* galena (PbS): r2SCAN+rVV10 isochoric heat capacity C_V at T = 50 K 25.6 J/(mol K), isochoric heat capacity C_V at T = 100 K 39.2 J/(mol K), isochoric heat capacity C_V at T = 200 K 46.6 J/(mol K), isochoric heat capacity C_V at T = 298 K 48.4 J/(mol K), isochoric heat capacity C_V at T = 600 K 49.4 J/(mol K), isochoric heat capacity C_V at T = 1000 K 49.8 J/(mol K); vs experiment: heat capacity 49.5 J/(mol K) (298 K)
* C2Nb2SiW [P6_3/mmc]: PBEsol+DMFT Sommerfeld coefficient γ 7.626 mJ/(mol K²)
* La3N2Se [Cmcm]: r2SCAN energy above the ground-state hull 59 meV per atom, cohesive energy (E_coh) 5.70 eV atom⁻¹, electronic DOS g(E_F) 0.36 per eV per atom, unenhanced Sommerfeld coefficient γ 5.04 mJ/(mol K²), ρ 6.35 g/cc
* Cu3Au-type Ir3Nb: PBEsol+DMFT Sommerfeld coefficient γ 3.412 mJ/(mol K²)
* CuLu3Ru2 [P4/mmm]: r2SCAN energy above the ground-state hull 8 meV per atom, cohesive energy (E_coh) 5.36 eV atom⁻¹, electronic DOS g(E_F) 0.53 per eV per atom, unenhanced Sommerfeld coefficient γ 7.44 mJ/(mol K²), ρ 11.81 g/cc
* ZrNi4In [F-43m]: PBEsol+DMFT Sommerfeld coefficient γ 18.114 mJ/(mol K²)
* Cu4Ti3 [I4/mmm], -1% uniaxial deformation along [001]: PBEsol+DMFT Sommerfeld coefficient γ 15.400 mJ/(mol K²)
* CoInSn2 [C2/m]: PET-OMat, harmonic, at constant volume, on a structure that the potential relaxed and DFT didn't MLIP harmonic C_V(298 K) 96.4 J/(mol K)
* As3SSc6Se2 [C2/m]: r2SCAN energy above the ground-state hull 13 meV per atom, cohesive energy (E_coh) 5.19 eV atom⁻¹, electronic DOS g(E_F) 0.40 per eV per atom, unenhanced Sommerfeld coefficient γ 11.3 mJ/(mol K²), ρ 4.72 g/cc
* C4Sc3 [P4/mnc]: r2SCAN isochoric heat capacity C_V at T = 50 K 8.4 J/(mol K), isochoric heat capacity C_V at T = 100 K 42.0 J/(mol K), isochoric heat capacity C_V at T = 200 K 97.3 J/(mol K), isochoric heat capacity C_V at T = 298 K 125.3 J/(mol K), isochoric heat capacity C_V at T = 600 K 155.4 J/(mol K), isochoric heat capacity C_V at T = 1000 K 166.6 J/(mol K)
* ordered Ta0.8Nb0.2 [R-3m]: PBEsol+DMFT Sommerfeld coefficient γ 3.019 mJ/(mol K²)
* SrFeRhAs2 [F222], I-4m2 order: PBEsol+DMFT Sommerfeld coefficient γ 8.680 mJ/(mol K²)